Computed values

| formula | symmetry | method | result |
|---|---|---|---|
| Ga₂AlInO₆ | R3, no. 146 | MACE-MPA-0 (machine-learned potential) | unit cell volume (hexagonal axes, 30 atoms) 312.1 Å³ |
| CoCu | P3m1, no. 156 | DFT (r2SCAN) | unit-cell volume 88.88 Å³; number of formula units Z 4; volume per atom 11.11 Å³ |
| HfZrPt2S6Se2 | Cm | BEEF-vdW | cell volume 573.5 Å³; number of formula units Z 2 |
| FeMnO₃ | P2₁/m, no. 11 | MACE-MPA-0 (machine-learned potential) | conventional cell volume 113.7 Å³; number of atoms in the cell 10 |
| W₃CoB₃ | Cmcm, no. 63 | DFT (r2SCAN) | volume of the conventional unit cell 285.9 Å³; number of formula units Z 4; volume per atom 10.21 Å³ |
| ZnZr₂Sn | I4/mmm, no. 139 | r2SCAN+SOC | unit-cell volume (8 atoms) 161.6 Å³ |
| LiZrSe2 | P-3m1 | DFT (PBEsol) | unit cell volume 77.46 Å³; number of formula units Z 1 |
| CsRb₂NbSe₃Te | Cm, no. 8 | vdW-DF3-opt2 | unit cell volume (16 atoms) 608.0 Å³ |
| RbTlCa₆Nb₁₆O₃₂ | P1, no. 1 | DFT (r2SCAN) | unit cell volume (56 atoms) 740.9 Å³ |
| ZrMoHfTaC₂N₂ | C2/m, no. 12 | DFT (PBEsol) | unit cell volume (Z = 4) 356.9 Å³; volume per atom 11.15 Å³ |
| D022 TaNi3 | I4/mmm | MACE-MPA-0 (machine-learned potential) | conventional cell volume 99.77 Å³; number of atoms in the cell 8; volume per atom 12.47 Å³ |
| BaNbNiAs₂ | I-4m2, no. 119 | AM05 | unit cell volume 214.4 Å³; number of atoms in the cell 10 |